Computed values

thiospinel CuTi2S4 in No. 227, element: Cu; r2SCAN, harmonic; ratio of the lowest phonon gap's upper edge to its lower (1 if there is no gap) by r2SCAN: 1.22; zero-point energy by r2SCAN: 42.0 meV per atom; vibrational entropy at 298 K by r2SCAN: 189.0 J/(mol K); mean frequency of Cu's vibrations by r2SCAN: 147 cm⁻¹; mean force constant of Cu by r2SCAN: 97 N/m; root-mean-square displacement of Cu along one axis at 0 K by r2SCAN: 0.0462 Å
Li6Ba2Mg in No. 12; r2SCAN+rVV10, harmonic; ratio of the lowest phonon gap's upper edge to its lower (1 if there is no gap) by r2SCAN: 1.09; zero-point energy by r2SCAN: 30.4 meV per atom; vibrational entropy at 298 K by r2SCAN: 328.5 J/(mol K)
Ge5Te2S8 in I-4; r2SCAN, harmonic; ratio of the lowest phonon gap's upper edge to its lower (1 if there is no gap) by r2SCAN: 1.13; zero-point energy by r2SCAN: 38.7 meV per atom; vibrational entropy at 298 K by r2SCAN: 482 J/(mol K)
Ti3Mo2Ge3 in No. 193; r2SCAN, harmonic; ratio of the lowest phonon gap's upper edge to its lower (1 if there is no gap) by r2SCAN: 1.07; zero-point energy by r2SCAN: 37.2 meV per atom; vibrational entropy at 298 K by r2SCAN: 230.4 J/(mol K)
Bi2TiO5 in No. 36; r2SCAN, harmonic; ratio of the lowest phonon gap's upper edge to its lower (1 if there is no gap) by r2SCAN: 1.1; zero-point energy by r2SCAN: 56.9 meV per atom; vibrational entropy at 298 K by r2SCAN: 206.4 J/(mol K)
Ir2Ga in No. 6; r2SCAN, harmonic; ratio of the lowest phonon gap's upper edge to its lower (1 if there is no gap) by r2SCAN: 1; zero-point energy by r2SCAN: 27.3 meV per atom; vibrational entropy at 298 K by r2SCAN: 108.3 J/(mol K)
Ca2ZnSe3 in No. 9; r2SCAN+rVV10, harmonic; ratio of the lowest phonon gap's upper edge to its lower (1 if there is no gap) by r2SCAN: 1; zero-point energy by r2SCAN: 27.4 meV per atom; vibrational entropy at 298 K by r2SCAN: 222.6 J/(mol K)
CaMgAlPN4 in No. 144; r2SCAN, harmonic; ratio of the lowest phonon gap's upper edge to its lower (1 if there is no gap) by r2SCAN: 1.09; zero-point energy by r2SCAN: 91.4 meV per atom; vibrational entropy at 298 K by r2SCAN: 104.8 J/(mol K)
Ti2Os4ZnSi in No. 166, element: Zn; r2SCAN, harmonic; ratio of the lowest phonon gap's upper edge to its lower (1 if there is no gap) by r2SCAN: 1.18; zero-point energy by r2SCAN: 37.0 meV per atom; vibrational entropy at 298 K by r2SCAN: 235.2 J/(mol K); mean frequency of Zn's vibrations by r2SCAN: 199 cm⁻¹; mean force constant of Zn by r2SCAN: 161 N/m; root-mean-square displacement of Zn along one axis at 0 K by r2SCAN: 0.0377 Å
Ag2CdGeSe4 in No. 82; r2SCAN+rVV10, harmonic; ratio of the lowest phonon gap's upper edge to its lower (1 if there is no gap) by r2SCAN: 1.24; zero-point energy by r2SCAN: 24.0 meV per atom; vibrational entropy at 298 K by r2SCAN: 350.4 J/(mol K)
LaHf2NbC2N2 in No. 166; r2SCAN, harmonic; ratio of the lowest phonon gap's upper edge to its lower (1 if there is no gap) by r2SCAN: 1.58; zero-point energy by r2SCAN: 61.9 meV per atom; vibrational entropy at 298 K by r2SCAN: 168.8 J/(mol K)
Ca3Co2O7 in No. 36; harmonic phonons (r2SCAN, with PBEsol+U's Born charges); ratio of the lowest phonon gap's upper edge to its lower (1 if there is no gap) by r2SCAN: 1.02; zero-point energy by r2SCAN: 63.6 meV per atom; vibrational entropy at 298 K by r2SCAN: 223 J/(mol K); harmonic heat capacity at 298 K by r2SCAN: 235 J/(mol K); harmonic heat capacity per volume at 298 K by r2SCAN: 3.02 MJ/(m³·K)
LuHf2Pt3Sn2Bi in No. 20; r2SCAN, harmonic; ratio of the lowest phonon gap's upper edge to its lower (1 if there is no gap) by r2SCAN: 1; zero-point energy by r2SCAN: 23.3 meV per atom; vibrational entropy at 298 K by r2SCAN: 354.6 J/(mol K)
Na2Sn3O7 in No. 62; r2SCAN, harmonic; ratio of the lowest phonon gap's upper edge to its lower (1 if there is no gap) by r2SCAN: 1.03; zero-point energy by r2SCAN: 62.4 meV per atom; vibrational entropy at 298 K by r2SCAN: 253 J/(mol K)
ordered Mg0.5Hg0.25Zn0.25Se in No. 121; r2SCAN, harmonic; ratio of the lowest phonon gap's upper edge to its lower (1 if there is no gap) by r2SCAN: 1.06; zero-point energy by r2SCAN: 29.5 meV per atom; vibrational entropy at 298 K by r2SCAN: 75.4 J/(mol K)
Sn7Ir3O20 in No. 65; harmonic phonons (r2SCAN, with PBEsol+U's Born charges); ratio of the lowest phonon gap's upper edge to its lower (1 if there is no gap) by r2SCAN: 1.17; zero-point energy by r2SCAN: 71.9 meV per atom; vibrational entropy at 298 K by r2SCAN: 531 J/(mol K); harmonic heat capacity at 298 K by r2SCAN: 552 J/(mol K)
Hf3GeO8 in I-42m; r2SCAN+rVV10, harmonic; ratio of the lowest phonon gap's upper edge to its lower (1 if there is no gap) by r2SCAN: 1.02; zero-point energy by r2SCAN: 72.6 meV per atom; vibrational entropy at 298 K by r2SCAN: 221 J/(mol K)
Sr2CuO2Cl in R-3m, element: Cu; r2SCAN, harmonic; ratio of the lowest phonon gap's upper edge to its lower (1 if there is no gap) by r2SCAN: 1.35; zero-point energy by r2SCAN: 42.7 meV per atom; vibrational entropy at 298 K by r2SCAN: 183.6 J/(mol K); mean frequency of Cu's vibrations by r2SCAN: 170 cm⁻¹; mean force constant of Cu by r2SCAN: 208 N/m; root-mean-square displacement of Cu along one axis at 0 K by r2SCAN: 0.0492 Å
VMo2C2 in No. 166; r2SCAN, harmonic; ratio of the lowest phonon gap's upper edge to its lower (1 if there is no gap) by r2SCAN: 1.84; zero-point energy by r2SCAN: 67.0 meV per atom; vibrational entropy at 298 K by r2SCAN: 97.0 J/(mol K)
ordered Sr0.75Ca0.25O in No. 221; r2SCAN, harmonic; ratio of the lowest phonon gap's upper edge to its lower (1 if there is no gap) by r2SCAN: 1; zero-point energy by r2SCAN: 43.0 meV per atom; vibrational entropy at 298 K by r2SCAN: 53.4 J/(mol K)
Co4ZnGa11 in No. 10; r2SCAN, harmonic; ratio of the lowest phonon gap's upper edge to its lower (1 if there is no gap) by r2SCAN: 1; zero-point energy by r2SCAN: 31.0 meV per atom; vibrational entropy at 298 K by r2SCAN: 555 J/(mol K)
YTiNi in P4/nmm; r2SCAN, harmonic; ratio of the lowest phonon gap's upper edge to its lower (1 if there is no gap) by r2SCAN: 1; zero-point energy by r2SCAN: 30.6 meV per atom; vibrational entropy at 298 K by r2SCAN: 100.5 J/(mol K)
ordered Mg0.5Hg0.5O in No. 166; r2SCAN, harmonic; ratio of the lowest phonon gap's upper edge to its lower (1 if there is no gap) by r2SCAN: 1.27; zero-point energy by r2SCAN: 59.6 meV per atom; vibrational entropy at 298 K by r2SCAN: 46.0 J/(mol K)
TiVB4 in P6/mmm; r2SCAN, harmonic; ratio of the lowest phonon gap's upper edge to its lower (1 if there is no gap) by r2SCAN: 1.22; zero-point energy by r2SCAN: 102.0 meV per atom; vibrational entropy at 298 K by r2SCAN: 58.2 J/(mol K)